DFT results

Q: What does r²SCANh give for Zn8O2(BO3)3(OH)3 [R32]?
A: The volume of the unit cell (hexagonal axes, 84 atoms) is 1002 Å³.

Q: What does PBE give for trigonal Te [P3121]?
A: The unit cell volume is 104.4 Å³ and the number of atoms in the cell is 3.

Task: estimate the MACE-MPA-0 (machine-learned potential) result for K2HgO2 [I4/mmm].
Answer: unit-cell volume 227.4 Å³ and number of atoms in the cell 10

Task: estimate the PBEsol result for epsilon-cobalt metal [#213].
Answer: unit cell volume (20 atoms) 211.2 Å³

Q: What does r2SCAN give for AgMg₄Pd₂Rh [#166]?
A: The unit cell volume (hexagonal axes) is 381.3 Å³ and the number of formula units Z is 3.

Task: estimate the LDA result for In3Ga4AlN8 [Pm].
Answer: cell volume 200.5 Å³ and number of formula units Z 1

Task: estimate the HSE06 result for Cd₃Ga₂Si₂Sr₂Zn [#5].
Answer: conventional cell volume 445.7 Å³ and number of atoms in the cell 20

Task: estimate the PBEsol result for CoTi [#221].
Answer: conventional cell volume (Z = 1) 25.47 Å³

Q: What does r2SCAN give for AlGa₃N₄ [#160]?
A: The unit cell volume (hexagonal axes) is 267.3 Å³ and the number of formula units Z is 3.

Task: estimate the r2SCAN result for Ta2Cd [I4/mmm].
Answer: volume of the conventional unit cell (6 atoms) 113.3 Å³ and volume per atom 18.89 Å³

Q: What does PBEsol give for CNNb₂ [#166]?
A: The unit cell volume (hexagonal axes) is 258.2 Å³ and the number of atoms in the cell is 24.

Q: What does PBE give for CuAu-ordered GaInP₂ [#115]?
A: The volume of the conventional unit cell is 94.19 Å³ and the number of formula units Z is 1.

Task: estimate the PET-OMAD-S (machine-learned potential) result for AlAu₂Pd₃ [#65].
Answer: unit cell volume (Z = 4) 363.3 Å³ and volume per atom 15.14 Å³

Q: What does PBEsol give for LaNaSe₂ [#166]?
A: The volume of the conventional unit cell (hexagonal axes) is 332.1 Å³ and the number of formula units Z is 3.

Q: What does optB86b-vdW give for H₃I₃NP [#8]?
A: The unit cell volume is 354.7 Å³ and the number of atoms in the cell is 16.

Task: estimate the r2SCAN result for BiO₆SbSn [#149].
Answer: cell volume V 123.4 Å³ and number of atoms in the cell 9

Q: What does Stillinger-Weber (force field) give for Hg₂SeTe [#156]?
A: The volume of the conventional unit cell (4 atoms) is 123.3 Å³.

Task: estimate the PBEsol result for C₅WZr₄ [#166].
Answer: unit cell volume (hexagonal axes, 30 atoms) 364.4 Å³

Q: What does PBE+U give for Fe₂Mn₃O₆ [#1]?
A: The cell volume (Z = 2) is 256.5 Å³ and the volume per atom is 11.66 Å³.

Task: estimate the r²SCAN+rVV10 result for GeO₇Sr₃Ti [#107].
Answer: conventional cell volume (Z = 2) 298.5 Å³

Task: estimate the EAM (force field) result for Co3PtCu4 [P2/m].
Answer: unit-cell volume (8 atoms) 93.46 Å³

Q: What does r2SCAN give for Ca₂N₃Pa [#71]?
A: The cell volume (Z = 2) is 182.2 Å³.

Q: What does PET-OMAD-S+D3(BJ) (machine-learned potential) give for CdAlGaSe4 [I-4]?
A: The unit cell volume is 336.7 Å³ and the number of formula units Z is 2.

Task: estimate the r²SCAN+rVV10 result for zinc blende technetium mononitride.
Answer: volume of the conventional unit cell (8 atoms) 93.92 Å³